1. wurtzite GaAs (P63mc): DFT (PBEsol) unit cell volume (4 atoms) 90.52 Å³
2. SrMgCoGa₂ (P4/mmm): DFT (PBEsol) volume of the conventional unit cell (Z = 1) 101.1 Å³
3. BaCuScSe₃ (Cmcm): r2SCAN+rVV10 unit cell volume 569.3 Å³, number of atoms in the cell 24
4. CsSH (P21/m): r2SCAN+rVV10 cell volume (Z = 2) 178.0 Å³, volume per atom 29.67 Å³
5. Cd₃SSe₂ (Cc): r2SCAN meta-GGA cell volume V 664.8 Å³, number of atoms in the cell 24
6. Ac2Zr2O7 (P21): HSE06 hybrid DFT conventional cell volume (44 atoms) 664.4 Å³
7. Yb₃YS₆ (P2₁/m): r2SCAN meta-GGA volume of the unit cell 450.2 Å³, number of atoms in the cell 20
8. CaBe₂Sb₂ (P3̄m1): DFT (PBEsol) unit cell volume (5 atoms) 108.1 Å³
9. LuPt2Si2 (I4/mmm): r2SCAN meta-GGA conventional cell volume 167.4 Å³, number of atoms in the cell 10, volume per atom 16.74 Å³
10. B2 YbTl: r2SCAN meta-GGA conventional cell volume 54.86 Å³, number of atoms in the cell 2
11. Ba₂LaAuO₆ (C2/m): r2SCAN meta-GGA volume of the unit cell (Z = 2) 317.6 Å³
12. NiAs-type titanium monotelluride: PET-OMAD-S (machine-learned potential) cell volume V 81.91 Å³, number of formula units Z 2
13. TaMoFe (P4/nmm): r2SCAN meta-GGA volume of the conventional unit cell 90.18 Å³, number of formula units Z 2
14. Ta₃VSe₁₀ (Amm2): AM05 unit-cell volume 891.8 Å³, number of formula units Z 2
15. Sr₂BiNbO₆ (Amm2): SevenNet-0 (machine-learned potential) unit cell volume 486.9 Å³, number of atoms in the cell 20
16. Nb2O5 (P1): r2SCAN meta-GGA unit cell volume (28 atoms) 411.3 Å³
17. B₃NAs₂ (P3m1): r2SCAN meta-GGA cell volume V (12 atoms) 134.5 Å³, volume per atom 11.21 Å³
18. W5Mo (P4/mmm): DFT (PBEsol) conventional cell volume 93.74 Å³, number of atoms in the cell 6
19. Mn₄CuTe₈ (F4̄3m): HSE06 hybrid DFT unit cell volume (Z = 4) 1414 Å³, volume per atom 27.19 Å³
20. MnFe15 (Pm-3m): r2SCAN meta-GGA (remark: doubtful) unit cell volume 191.9 Å³, number of atoms in the cell 16, volume per atom 11.99 Å³
21. ScPdGa (P6̄m2): HSE06 hybrid DFT unit-cell volume 52.29 Å³, number of formula units Z 1
22. Sr₃AsBr₃ (Pm3̄m): DFT-LDA cell volume V (Z = 1) 226.7 Å³
23. AlNb₂B₆ (P6/mmm): HSE06 hybrid DFT unit cell volume (Z = 1) 79.61 Å³
24. Ni₂PtF₈ (C2/m): HSE06 hybrid DFT (remark: not the ground state) volume of the conventional unit cell (Z = 2) 263.8 Å³